Computed values

MgCdZnSe3 (Imm2) by r2SCAN => conventional cell volume 310.4 Å³, number of formula units Z 2, volume per atom 25.87 Å³